Calculated properties

compound; symmetry; functional; dominant Raman mode frequency [cm-1]; area fraction of the most intense Raman line in per cent; absolute Raman efficiency of the dominant peak [×10⁻⁹ per cm per sr]; total Raman scattering efficiency S [×10⁻⁹ per cm per sr]; average electronic contribution to the dielectric constant
SrCaSi2P4; I-4; r2SCAN meta-GGA; 220; 22; 650; 3000; 8.59
barium hexafluorophosphate; #1; r²SCAN+rVV10 and r²SCAN; 705; 47; 25; 52; 1.95
ordered LiTa0.125Nb0.875O3; #146; r2SCAN meta-GGA; 626; 20; 1100; 5400; 4.88
sulvanite-type copper tantalum sulfide; -; r2SCAN meta-GGA; 420; 47; 1300; 2800; 5.81